Within r2SCAN+rVV10, Sr(SeH)I (space group P63mc) is found to have a unit cell volume (Z = 2) of 250.1 Å³ and a volume per atom of 31.26 Å³.
Ta2NbN3 (space group #174) was studied in SevenNet-0 (machine-learned potential), where its unit cell volume equals 69.89 Å³ and its number of formula units Z equals 1.
2H-tungsten diselenide was studied in PET-OMat-S+D3(BJ) (machine-learned potential), where its unit cell volume (6 atoms) equals 120.0 Å³.
Within r2SCAN, Pb2ZrHfO6 (space group #160) is found to have a unit cell volume (hexagonal axes) of 434.5 Å³ and a number of formula units Z of 3.
Nb2AuGa (space group #123) was studied in r2SCAN, where its unit cell volume equals 67.44 Å³ and its number of formula units Z equals 1.
Lu2Mo3O12 (space group Pbcn) was studied in r2SCAN, where its unit cell volume (68 atoms) equals 1356 Å³ and its volume per atom equals 19.94 Å³.
Within PET-OMat-S (machine-learned potential), V5Mo (space group C2/m) is found to have a unit cell volume (Z = 2) of 165.8 Å³ and a volume per atom of 13.82 Å³.
Within SevenNet-0 (machine-learned potential), TlRuCrO6 (space group #162) is found to have a unit cell volume of 222.1 Å³ and a number of formula units Z of 2.
Within MS-PBEl, LaPdInGa2 (space group #22) is found to have a unit cell volume of 419.0 Å³ and a number of formula units Z of 4.
FrRbK2OI2 (space group #107) was studied in r2SCAN, where its unit cell volume (Z = 2) equals 557.6 Å³.
Within rVV10, SnSTe (space group P2/m) is found to have a unit cell volume of 170.9 Å³, a number of formula units Z of 2 and a volume per atom of 28.48 Å³.
Within PBEsol, Ba2PdH2 (space group #139) is found to have a unit cell volume of 224.0 Å³ and a number of formula units Z of 2.
Within GFN1-xTB (tight binding), Ru (space group Im-3m) is found to have a unit cell volume (2 atoms) of 30.32 Å³.
Co2Ni3Pd3 (space group #10) was studied in MACE-MPA-0 (machine-learned potential), where its unit cell volume equals 102.2 Å³, its number of formula units Z equals 1 and its volume per atom equals 12.77 Å³.
Within r2SCAN, HfPbO4 (space group #65) is found to have a unit cell volume of 159.0 Å³ and a number of atoms in the cell of 12.
Ti2VAu (space group P42/mmc) was studied in HSE06, where its unit cell volume (8 atoms) equals 123.9 Å³.